Computed values

YPd2Au5 (Pbam) by r2SCAN → electrons per atom (filled shells, Y 4d) 2.1, band centre from the Fermi level (filled shells, Y 4d) -3.55 eV, electrons per atom (filled shells, Pd 4d) 9.4, band centre from the Fermi level (filled shells, Pd 4d) -2.57 eV, electrons per atom (filled shells, Au 5d) 9.7, band centre from the Fermi level (filled shells, Au 5d) -4.48 eV